Simulation summary

hybrid DFT (HSE06) gives Li₇O₂N (R3m) a magnetic moment of 0.00 μ_B/atom. DFT (r2SCAN) gives La₂RuP₂ (P4/nmm) a magnetic moment of 0.00 μ_B/atom. DFT (r2SCAN) gives RuOsB₂ (Imm2) a magnetic moment of 0.00 μ_B/atom. r2SCAN+rVV10 gives trirutile Cr₂TeO₆ a magnetic moment of 0.00 μ_B/atom. DFT (r2SCAN) predicts that alpha-niobium dioxide (I4₁/a) has a magnetic moment of 0.00 μ_B/atom. hybrid DFT (HSE06) gives Hf₃SnO₈ (P2) a magnetic moment of 0.00 μ_B/atom. r2SCAN+rVV10 gives Na₂PtH₄ (I4/mmm) a magnetic moment of 0.00 μ_B/atom. HSE06+D3 predicts that spinel ZnSc₂S₄ has a magnetic moment of 0.00 μ_B/atom.